DFT results

Na2RuTaO6 (R3) by r2SCAN → ρ 5.63 g/cm3, energy above the convex hull of competing phases 46 meV atom⁻¹, cohesive energy per atom 5.45 eV per atom
tetragonal ordered CuBr0.5Cl0.5 (P-4m2) by LDA → compression modulus 67 GPa
Sn2(BF4)BrF2 (P1) by r²SCAN+rVV10 → ΔH_f -2.5 eV per atom
tetragonal Cl3 Cu1 Rb1 (I4/mcm), double counting: following, kelvin: 600 by PBEsol+DMFT at 600 K, paramagnetic → DMFT gap in the paramagnetic phase 0.0 eV, DMFT mass renormalization 1.1, Sommerfeld constant per formula unit calculated within DMFT 2.2 mJ/(mol K²), max. long-lived local moment m_z (DMFT, PM phase) 0.0 μ_B, largest DMFT instantaneous on-site magnetic moment (z component) 0.57 μ_B
monoclinic F6 S2 Sb2 Si1 (C2) by r²SCAN+rVV10 → volume 18 A^3/atom
SrMgGa3 (I-4m2) by r2SCAN → ρ 4.84 g/cm3, energy above the convex hull of competing phases -18 meV atom⁻¹, cohesive energy per atom 2.87 eV per atom, N(E_F) 0.26 per eV per atom
orthorhombic Cr2 Mo1 Si1 (Ama2) by MACE-MPA-0 (machine-learned potential) → ΔH_f -0.3 eV per atom
tetragonal Al1 Ir1 Ni1 Ti1 (P4mm) by PBEsol → volume 13 A^3/atom
La3Lu (I4/mmm) by PBEsol → logarithmically averaged phonon energy ħω_log 7.2 meV, λ_L (clean limit) 76 nm, ξ_0 (clean limit) 23 nm, Fermi-surface variation of the superconducting energy gap Δ 16 %, twice the first moment of the Eliashberg function α²F(ω) 79 meV²
monoclinic Mn3 O5 (C2/c) by r²SCAN+U → ΔH_f -1.9 eV per atom
rhombohedral B2 Cr1 (R-3m) by r2SCAN → ΔH_f -0.3 eV per atom; vs experiment: B2 Cr1 (C32, hexagonal, P6/mmm): formation enthalpy -31 kcal/mol
Au3In (R-3m) by r2SCAN → ΔH_f -0.1 eV per atom